First-principles data

Ca2RuIrO6 [C2/m] / PBEsol (remark: doubtful) / unit cell volume 220.2 Å³ / number of atoms in the cell 20 / volume per atom 11.01 Å³
Zr2TcOs [Fm-3m] / r2SCAN / unit cell volume 280.3 Å³ / number of formula units Z 4
L12 Pt3Fe [Pm-3m] / PET-OMat-S (machine-learned potential) / unit cell volume 59.62 Å³ / number of formula units Z 1
TmCoGa3 [Pnma] / r2SCAN / unit cell volume 332.8 Å³ / number of formula units Z 4 / volume per atom 16.64 Å³
Ti2Rh3Ir3 [Pmmm] / r2SCAN / unit cell volume (8 atoms) 112.9 Å³
ThMoB4 [Cmmm] / r2SCAN / unit cell volume (Z = 4) 273.4 Å³
C3H8Cl4N2O2W [P21/c] / r²SCAN+rVV10 / unit cell volume 1028 Å³ / number of atoms in the cell 80 / volume per atom 12.85 Å³
LuSc2InN4 [I4/mmm] / PET-OMAD-S (machine-learned potential) / unit cell volume (16 atoms) 191.1 Å³
Ba3GeS5 [Pnma] / PBE+D3 / unit cell volume (Z = 4) 975.2 Å³
Ba8Bi8AtCl39 [P2] / HSEsol / unit cell volume (Z = 1) 2028 Å³ / volume per atom 36.22 Å³
Ba2LaTaO6 [R-3] / PBE / unit cell volume (hexagonal axes, Z = 3) 493.6 Å³
PbZnTe2 [P3m1] / PET-MAD-S 1.6 (machine-learned potential) (remark: doubtful: it relaxed to a cell whose proportions differ from the given one's by over 8%) / unit cell volume (12 atoms) 398.5 Å³